DFT results

- fluorite-type Al₂Cu [No. 225]: phonons alone in r²SCAN, at 300 K electron λ_mfp (300 K, r2SCAN) 24.0 nm
- Fe₂RaS₄ [No. 87]: r²SCAN shifted to the HSE06 gap n(E ⊥ c) at 589 nm 2.74, refractive index at 589 nm for light polarized along c 3.14
- Zn₃Ni₄Nb₂ [No. 164]: r²SCAN CIE 1976 lightness 78, CIELAB red-green coordinate a* 2, yellowness (b*) -2, C* value in CIELAB color space 2
- CuAs₂Cl [No. 160]: r²SCAN+rVV10 Cl 3p-band center vs. VBM (occupied states) -4.20 eV
- InMg₈ [No. 139]: r²SCAN reflectance at 450 nm 89 %, reflectance at 550 nm 90 %, reflectance at 633 nm 89 %, reflectance at 650 nm 89 %
- SnGa₉In₂ [No. 123]: r²SCAN electric field gradient V_zz at In -0.28 ×10²¹ V/m², asymmetry parameter of the electric field gradient at In 0.00, size of the In NMR quadrupolar coupling C_Q 5.20 MHz, highest-frequency In NQR line 0.867 MHz, electric field gradient V_zz at Sn -0.84 ×10²¹ V/m², asymmetry parameter of the electric field gradient at Sn 0.00
- Mg₅Se₄S [No. 71], Seᵢ center: r²SCAN with HSE06 band edges number of singly occupied orbitals in the +2 charge state 0.00, number of singly occupied orbitals in the +1 charge state 1, number of singly occupied orbitals in the 0 charge state 0.00
- Mo₆InS₈ Chevrel phase: r²SCAN intraband plasma frequency 1.62 eV, root mean square (RMS) electron velocity on the Fermi surface 2.03 ×10⁵ m/s, ρ_0λ product 40.9 ×10⁻¹⁶ Ω m², lowest free-carrier plasma energy 1.44 eV, maximum plasma energy ħω_p 1.95 eV, ρλ product along the best axis 28.6 ×10⁻¹⁶ Ω m²
- ZnMgRbF₆ [No. 74]: HSE theoretical bandgap 0.41 eV
- SnZnF₆ [No. 148]: r²SCAN lowest q = 0 optical phonon frequency ν_opt (minus sign if imaginary) 121.6 cm⁻¹
- ZnCaSrSbP [No. 36], T/K = 600: r²SCAN+rVV10 phononic part of the thermal conductivity 0.92 W m-1 K-1, monoisotopic lattice thermal conductivity 0.92 W m-1 K-1, phonon thermal conductivity κ_ph in grains of size 100 nm 0.76 W m-1 K-1, thermal diffusivity α (lattice only) 0.61 mm²/s, constant-volume heat capacity 1.51 MJ/(m³ K), heat-capacity-weighted mean anharmonic linewidth relative to frequency (%) 4.9
- cubic Co (100) deposited on orthorhombic CaSO₄ (010): r²SCAN+rVV10 smallest cross-interface atomic separation 2.17 Å, interface dipole 0.84 eV